orthorhombic Na3TlO2 (sodium thallium oxide) [Pnma] by r2SCAN -> formation energy -1.25 eV per atom
tetragonal B5N4As [I-4] by PET-OMAD-S (machine-learned potential) -> formation energy -0.65 eV per atom
rhombohedral SrLa6OsI12 (strontium lanthanum osmium iodide) [R-3] by r²SCAN+rVV10 -> formation energy -1.59 eV per atom
Ba2UMgS6 [Fm-3m] by PBEsol -> formation energy -1.66 eV per atom
orthorhombic VRuPdSi3 (vanadium ruthenium palladium silicide) [Pmm2] by HSE06 (remark: doubtful: it includes the strain energy of another functional's geometry) -> formation energy -0.39 eV per atom
stranskiite (CuZn2As2O8) by r2SCAN -> formation energy -1.40 eV per atom
HfZr5C3N3 [P3m1] by LDA (remark: doubtful: it includes the strain energy of another functional's geometry) -> formation energy -1.43 eV per atom
Ca2SiO4 [C2] by r2SCAN -> formation energy -3.24 eV per atom; vs experimental value: Ca2SiO4 (β, P21/c): formation enthalpy = -551.5 kcal/mol (298 K)
orthorhombic La-Y-Ru compound La2YRu [Pnma] by r2SCAN -> formation energy -0.23 eV per atom
monoclinic MnKPO3F3 [P21/c] by r²SCAN+U -> formation energy -2.72 eV per atom
Hf5Mn4Ga [P4/mmm] by r2SCAN -> formation energy -0.12 eV per atom
triclinic C46H44N6S2 [P-1] by r²SCAN+D3(BJ) -> formation energy -0.02 eV per atom
tetragonal Pt2NbGe2 (platinum niobium germanide) [I4/mmm] by PBEsol -> formation energy -0.13 eV per atom
tetragonal Ta2PdSi2 (tantalum palladium silicide) [P4/mbm] by BEEF-vdW -> formation energy -0.45 eV per atom
AuCd-type PtMo by vdW-DF-cx -> formation energy -0.35 eV per atom
monoclinic Li2InI3 (lithium indium iodide) [C2/m] by r²SCAN+rVV10 -> formation energy -1.03 eV per atom